- In2SnF4 [I4/mmm, #139]: r2SCAN+rVV10 unit cell volume (Z = 2) 251.4 Å³, volume per atom 17.96 Å³
- Li2CaI4 [P-42m]: GGA-PBE cell volume (Z = 1) 291.5 Å³
- AlSb [P63/mmc]: GGA-PBEsol conventional cell volume 92.22 Å³, number of atoms in the cell 4
- Pt2NiAl4 [R-3m, #166]: r2SCAN meta-GGA unit cell volume (hexagonal axes) 310.2 Å³, number of formula units Z 3
- BaMgPd2Cd2 [P-3m1, #164]: GGA-PBEsol volume of the conventional unit cell 140.4 Å³, number of formula units Z 1, volume per atom 23.40 Å³
- LaIrPt [Imma, #74]: DFT-LDA unit cell volume 223.5 Å³, number of formula units Z 4, volume per atom 18.63 Å³
- KYHfTiO6 [F-43m, #216]: DFT-LDA unit cell volume (40 atoms) 484.3 Å³
- ZrCrFe [Amm2, #38]: GGA-PBE volume of the unit cell (24 atoms) 350.4 Å³
- Sr2FeRhO6 [C2/m, #12]: r2SCAN+U unit-cell volume (Z = 2) 241.0 Å³
- TaGe [P2_13, #198]: GGA-PBEsol cell volume V (Z = 4) 131.4 Å³
- MgB2GeN4 [I-42m]: r2SCAN meta-GGA cell volume (Z = 2) 135.4 Å³, volume per atom 8.464 Å³
- Ti2S2TeSe [Pmc2_1, #26]: r2SCAN+D3(BJ) volume of the unit cell 266.5 Å³, number of formula units Z 2
- Cu4Ge2SeSTe4 [Cm, #8]: r2SCAN meta-GGA unit-cell volume 585.4 Å³, number of formula units Z 2, volume per atom 24.39 Å³
- Ga3AlP3As [Pmm2, #25]: PET-OMat-S (machine-learned potential) unit cell volume 172.3 Å³, number of atoms in the cell 8, volume per atom 21.53 Å³
- Au4Cu2Li3 [C2/m, #12]: HSE06 hybrid DFT volume of the unit cell 270.1 Å³, number of atoms in the cell 18, volume per atom 15.01 Å³
- YAl [Cmcm, #63]: DFT-LDA cell volume (Z = 4) 184.8 Å³
- GaAlPBi [Pmm2, #25]: r2SCAN+rVV10 cell volume (4 atoms) 101.4 Å³
- layered LiCoO2 [R-3m]: WC unit cell volume (hexagonal axes, Z = 3) 95.27 Å³
- strontium hafnate (SrHfO3) [P4/mbm, #127]: SevenNet-l3i5 (machine-learned potential) volume of the conventional unit cell (10 atoms) 139.5 Å³
- β′-ZnAg [Pm-3m, #221]: PET-OMat-S (machine-learned potential) unit cell volume (Z = 1) 32.29 Å³
- Ba2AgCd4Al3 [P-4m2, #115]: GGA-PBEsol unit-cell volume 251.0 Å³, number of atoms in the cell 10
- AuBiH4 [Cmmm]: r2SCAN+D3(BJ) volume of the conventional unit cell 151.7 Å³, number of formula units Z 2
- Zr3SSe5 [P3m1, #156]: r2SCAN+D3(BJ) volume of the unit cell (9 atoms) 225.7 Å³
- Sr4La2AlInO2 [I4/mmm, #139]: MACE-MPA-0 (machine-learned potential) volume of the conventional unit cell 535.3 Å³, number of formula units Z 2
- TiSn2O6 [C2, #5]: r2SCAN meta-GGA cell volume 229.5 Å³, number of atoms in the cell 18, volume per atom 12.75 Å³
- C6H7FO3 [P1, #1]: HSE06+D3 unit cell volume (17 atoms) 140.8 Å³
- Sc4InN5 [I4/m, #87]: r2SCAN meta-GGA unit-cell volume 232.6 Å³, number of atoms in the cell 20, volume per atom 11.63 Å³
- Pd2AuAgSn4 [P-3m1]: GGA-PBEsol cell volume (8 atoms) 167.7 Å³, volume per atom 20.96 Å³
- Ni2CuAl3 [Cmmm]: DFT-LDA unit cell volume (12 atoms) 141.0 Å³
- Zr3TaAu8 [Immm, #71]: r2SCAN meta-GGA cell volume 434.9 Å³, number of formula units Z 2, volume per atom 18.12 Å³
- PtZn2 [P-3m1, #164]: GGA-PBEsol unit cell volume 43.00 Å³, number of atoms in the cell 3, volume per atom 14.33 Å³
- LaInGa [P3m1, #156]: BEEF-vdW unit cell volume (3 atoms) 82.57 Å³